According to optPBE-vdW, HfIrNi2Ge2 [P4mm] has a cell volume V (6 atoms) of 88.49 Å³ and a volume per atom of 14.75 Å³.

At the vdW-DF-cx level, MoZn6 [Fm-3m] shows a cell volume V (28 atoms) of 431.6 Å³.

According to r2SCAN+rVV10, Rb5TeCl3 [P4/nmm] has a cell volume V of 653.6 Å³, a number of atoms in the cell of 18 and a volume per atom of 36.31 Å³.

According to r2SCAN+D4, TlSb2O4Br [P4/mmm] has a cell volume V (8 atoms) of 129.2 Å³.